DFT results

DFT (r2SCAN) run on hexagonal MgMn6Sn4As2 (P6/mmm) finished: cell volume (13 atoms) = 247.8 Å³, volume per atom = 19.06 Å³
r²SCAN+rVV10 run on tetragonal Zn2SiSe4 (I-4) finished: unit cell volume = 319.5 Å³, number of formula units Z = 2
DFT (r2SCAN) run on tetragonal TiInC (P4/mmm) finished: unit cell volume (Z = 1) = 45.09 Å³
DFT (r2SCAN) run on orthorhombic ZrRuGe2 (Pbam) finished: unit-cell volume = 786.2 Å³, number of formula units Z = 12
DFT (r2SCAN) run on rhombohedral BaAg4O3 (R-3m) finished: conventional cell volume (hexagonal axes, 24 atoms) = 385.7 Å³, volume per atom = 16.07 Å³
PET-OMat-S (machine-learned potential) run on trigonal PdNiGe (P3m1) finished: cell volume V (Z = 2) = 84.42 Å³, volume per atom = 14.07 Å³
N12 run on tetragonal CaMg2Pd2 (I4/mmm) finished: unit cell volume (10 atoms) = 205.6 Å³
optB88-vdW run on Laves phase KBi2 finished: conventional cell volume = 896.4 Å³, number of formula units Z = 8, volume per atom = 37.35 Å³